DFT results

formula  symmetry  functional  result
hafnium zirconium oxide Hf3ZrO8  P-1  SevenNet-0+D3(BJ) (machine-learned potential)  unit cell volume 239.8 Å³; number of formula units Z 2
intermetallic ZnCu  P6_3/mmc  rev-vdW-DF2  unit-cell volume 51.45 Å³; number of atoms in the cell 4